Formula, Symmetry, Functional, Result
beta-silicon carbide, -, AFQMC, unit cell volume 82.87 Å³; number of formula units Z 4
Zn5Pt11Pd8, #123, DFT (PBEsol), unit cell volume (Z = 1) 347.0 Å³
AgTi, #74, PET-OMat-S (machine-learned potential), unit cell volume 277.8 Å³; number of atoms in the cell 16
VAsO5, P1, r2SCAN meta-GGA, unit cell volume (14 atoms) 242.3 Å³